{"compound": "CeSmO2Cl2", "space_group": "P4mm", "method": "r2SCAN+U", "net moment without the 4f moments of Sm [μB per formula unit]": 1, "magnetisation without the 4f moments of Sm [T]": 0.11}